When RuGeO₄ (space group Cmmm) is calculated with BEEF-vdW, the volume of the unit cell (Z = 2) is 125.5 Å³.